{"formula": "Hg3Sb2F12", "sg": "No. 2", "xc": "the Bethe-Salpeter equation (on r2SCAN's bands)", "BSE-calculated electron–hole binding energy of the lowest-lying spin-singlet exciton [eV]": 0.869, "energy separation from S1 to the first bright excitonic state [meV]": 0.000, "energy of the first non-dark singlet exciton relative to the lowest singlet [meV]": 0.000, "total oscillator strength per unit volume of the lowest-energy bright exciton [per nm³]": 3.97, "oscillator strength f of the lowest-energy bright exciton, maximized over light polarization [per nm³]": 11.9, "energy of the lowest singlet exciton relative to the lowest triplet [meV]": 538.7}
{"formula": "Cu3TaTe2S2", "sg": "No. 35", "case": "gap: HSE06", "xc": "the Bethe-Salpeter equation (on r2SCAN's bands)", "BSE-calculated electron–hole binding energy of the lowest-lying spin-singlet exciton [eV]": 0.195, "energy separation from S1 to the first bright excitonic state [meV]": 129}
{"formula": "Ga(NH2)F2", "sg": "No. 12", "xc": "the Bethe-Salpeter equation (on r2SCAN's bands)", "BSE-calculated electron–hole binding energy of the lowest-lying spin-singlet exciton [eV]": 1.228, "energy separation from S1 to the first bright excitonic state [meV]": 0.000, "total oscillator strength per unit volume of the lowest-energy bright exciton [per nm³]": 4.83, "oscillator strength f of the lowest-energy bright exciton, maximized over light polarization [per nm³]": 14.5, "energy of the lowest singlet exciton relative to the lowest triplet [meV]": 283.4}
{"formula": "Y2W3O12", "sg": "No. 15", "case": "gap: G0W0", "xc": "the Bethe-Salpeter equation (on r2SCAN's bands)", "BSE-calculated electron–hole binding energy of the lowest-lying spin-singlet exciton [eV]": 1.205, "energy separation from S1 to the first bright excitonic state [meV]": 125, "energy of the first non-dark singlet exciton relative to the lowest singlet [meV]": 36, "total oscillator strength per unit volume of the lowest-energy bright exciton [per nm³]": 0.13, "oscillator strength f of the lowest-energy bright exciton, maximized over light polarization [per nm³]": 0.4, "energy of the lowest singlet exciton relative to the lowest triplet [meV]": 400.5}